DFT results

formula & space group & functional & remark & result \\
\hline
Sr2HgPAs & Cmc2_1, No. 36 & SevenNet-0 (machine-learned potential) & doubtful: it relaxed to a cell whose proportions differ from the given one's by over 8% & unit cell volume (20 atoms) 580.8 Å³; volume per atom 29.04 Å³ \\
Y6InC2Pb & P4/mmm, No. 123 & LDA & - & unit-cell volume 223.1 Å³; number of formula units Z 1; volume per atom 22.31 Å³ \\
Cs2AgF4 & I4/mmm & GGA-PBEsol & - & volume of the conventional unit cell 284.4 Å³; number of formula units Z 2 \\
TaWC2 & R-3m, No. 166 & PET-OMat-S (machine-learned potential) & - & volume of the conventional unit cell (hexagonal axes) 130.2 Å³; number of formula units Z 3 \\
InGaAsP & R3m, No. 160 & r²SCAN & - & conventional cell volume (hexagonal axes) 291.1 Å³; number of formula units Z 3 \\
SnSi5C6 & P3m1, No. 156 & r²SCAN+D3(BJ) & - & volume of the conventional unit cell (12 atoms) 133.5 Å³ \\
YPt2P2 & P4/nmm & GGA-PBEsol & - & unit cell volume 167.2 Å³; number of formula units Z 2 \\
Sr2Ca2IBr7 & Cm & r²SCAN+D3(BJ) & - & unit cell volume 866.8 Å³; number of formula units Z 2 \\
Y2SiO5 & Pnma & r²SCAN & - & volume of the conventional unit cell (32 atoms) 395.5 Å³ \\
InGeTe2 & R-3m, No. 166 & r²SCAN+rVV10 & - & unit cell volume (hexagonal axes, Z = 3) 334.1 Å³ \\
NaInS2 & P-3m1, No. 164 & GGA-PBEsol & - & volume of the unit cell 83.32 Å³; number of formula units Z 1 \\
GaAlO3 & R3c & SevenNet-0+D3(BJ) (machine-learned potential) & - & cell volume V (hexagonal axes) 275.6 Å³; number of atoms in the cell 30; volume per atom 9.185 Å³ \\
rutile magnesium fluoride & - & LDA & - & volume of the unit cell (6 atoms) 64.27 Å³; volume per atom 10.71 Å³ \\
ordered PbSn2Cd0.5Hg0.5Te4 & Fmmm, No. 69 & GGA-PBEsol & - & volume of the unit cell 1960 Å³; number of atoms in the cell 64 \\
beta-ditantalum nitride & - & MACE-MPA-0 (machine-learned potential) & - & conventional cell volume 122.1 Å³; number of formula units Z 3 \\
Fe3Au5CoNi & Pm, No. 6 & GGA-PBEsol & - & unit-cell volume 141.7 Å³; number of formula units Z 1 \\
V2CGe & P63/mmc & GGA-PBEsol & - & volume of the conventional unit cell (8 atoms) 92.24 Å³; volume per atom 11.53 Å³ \\
NiAs-type scandium monotelluride & - & GGA-PBEsol & - & unit cell volume (4 atoms) 97.76 Å³ \\
Sc2In3AlN6 & P3m1, No. 156 & HSE & - & volume of the unit cell 137.0 Å³; number of formula units Z 1 \\
Nb6Ni16Si7 & Fm-3m, No. 225 & r²SCAN & - & unit-cell volume 1394 Å³; number of formula units Z 4 \\
InGa2Sb3 & R3 & vdW-DF-C09 & - & unit cell volume (hexagonal axes) 1125 Å³; number of atoms in the cell 36 \\
YTc2 & Fd-3m, No. 227 & r²SCAN & - & volume of the conventional unit cell 440.9 Å³; number of atoms in the cell 24 \\
Ca3Zn2Ga & P4/mmm, No. 123 & MS-B86bl & - & unit cell volume (Z = 1) 152.5 Å³; volume per atom 25.41 Å³ \\
ordered GaAlTe2.5S0.5 & Cm, No. 8 & rVV10 & - & volume of the unit cell 587.3 Å³; number of atoms in the cell 20 \\